Calculated properties

r2SCAN meta-GGA gives MgLaNO (space group Pca21) a unit cell volume of 251.4 Å³ and a number of atoms in the cell of 16.
HSE06 hybrid DFT predicts that Cu3Nb2O8 (space group P-1) has a unit cell volume (Z = 1) of 151.1 Å³.
GFN1-xTB (tight binding) predicts that Ag9Li (space group P4/m) has a unit cell volume of 184.9 Å³, a number of formula units Z of 1 and a volume per atom of 18.49 Å³.
r2SCAN meta-GGA gives Ba2CuWO6 (space group I4/mmm) a unit cell volume (20 atoms) of 269.8 Å³.
r2SCAN meta-GGA predicts that AlCu (space group P4/mmm) (remark: doubtful: it relaxed to a cell whose proportions differ from the given one's by over 8%) has a unit cell volume (Z = 1) of 25.88 Å³ and a volume per atom of 12.94 Å³.
r2SCAN+rVV10 predicts that rhombohedral caesium germanium bromide has a unit cell volume (hexagonal axes) of 522.4 Å³ and a number of atoms in the cell of 15.
r2SCAN meta-GGA predicts that Ir5Bi (space group P-1) has a unit cell volume of 1315 Å³ and a number of formula units Z of 12.
r2SCAN meta-GGA predicts that Cu3Sc3SiSe8 (space group P-4) has a unit cell volume of 369.4 Å³, a number of formula units Z of 1 and a volume per atom of 24.63 Å³.
r2SCAN meta-GGA gives Ho2O2Se (space group P-3m1) a unit cell volume of 84.40 Å³ and a number of atoms in the cell of 5.
r2SCAN meta-GGA predicts that YCo9Si4 (space group I4/mcm) has a unit cell volume (Z = 4) of 674.8 Å³.
HSEsol predicts that Cu2MgSiTe4 (space group P-42m) has a unit cell volume (Z = 1) of 217.6 Å³.
r2SCAN meta-GGA gives Ta5Si3C (space group P63/mcm) a unit cell volume (18 atoms) of 259.9 Å³ and a volume per atom of 14.44 Å³.
r2SCAN meta-GGA gives In2S3 (space group R-3c) a unit cell volume (hexagonal axes) of 668.7 Å³ and a number of atoms in the cell of 30.
r2SCAN+U predicts that VO2 (space group P4/ncc) has a unit cell volume of 546.7 Å³ and a number of formula units Z of 16.
r2SCAN+D4 predicts that (SCl3)(AsF6) (space group P6_3) has a unit cell volume of 440.0 Å³ and a number of formula units Z of 2.
r2SCAN+U predicts that Fe2W3O8 (space group Cc) has a unit cell volume of 593.3 Å³, a number of atoms in the cell of 52 and a volume per atom of 11.41 Å³.